{"formula": "SrLaO2At", "sg": "P21/m, no. 11", "xc": "HSE06", "calculated smallest direct gap [eV]": 4.07, "calculated energy gap including spin-orbit interaction [eV]": 3.32, "calculated smallest direct gap including spin–orbit coupling (SOC) [eV]": 3.32}
{"formula": "CaAg3In2", "sg": "Cmcm, no. 63", "xc": "r2SCAN", "DOS(EF) [per eV per atom]": 0.46}
{"formula": "SrCrPa2O8", "sg": "Cmmm", "xc": "r2SCAN", "ΔE_hull [meV atom⁻¹]": 240, "atomization energy per atom [eV/atom]": 6.60, "D_calc [g/cm3]": 7.10, "DFT+SOC formation energy [eV/atom]": -3.225}
{"formula": "CrPSe3S", "sg": "C2/m, no. 12", "xc": "r2SCAN+rVV10", "B/G": 1.65, "vl [km/s]": 3.58, "transverse acoustic velocity [km/s]": 2.07, "average speed of sound [km/s]": 2.30, "Debye temp. [K]": 243, "κ_min [W m-1 K-1]": 0.54}
{"formula": "SrNiBi2", "sg": "P4/nmm, no. 129", "xc": "r2SCAN+rVV10", "DOS(EF) [per eV per atom]": 0.63}
{"formula": "Tm/CdS (0001) metal-semiconductor junction", "xc": "r2SCAN with HSE06 band edges", "remark": "this method failed a lab check: a barrier's change between two contacts on one III–V crystal; this method failed a lab check: a barrier's change between two nitrides or other such compounds on Si or Ge; 4f levels left out", "ΦBn [eV]": 0.132, "ΦBp [eV]": 2.03}
{"formula": "YScGa3", "sg": "Cmcm, no. 63", "xc": "r2SCAN", "Fermi-level DOS projected onto Y 4d orbitals (per eV per Y atom)": 0.58, "Fermi-level DOS projected onto Sc 3d orbitals (per eV per Sc atom)": 1.05, "Fermi-level DOS projected onto Ga 4s orbitals (per eV per Ga atom)": 0.014, "Fermi-level DOS projected onto Ga 4p orbitals (per eV per Ga atom)": 0.16}
{"formula": "WFe4B2P", "sg": "I4/mcm, no. 140", "case": "u: 6.6, double counting: fixed, bands: pbesol, kelvin: 600", "xc": "PBEsol+DMFT at 600 K with U = 6.6 eV, no U on the anions and a fixed double counting", "magnetic-ion character at the poorer band edge in DMFT, set to 0 if gapless or if a wide band determines the gap [%]": 0.00}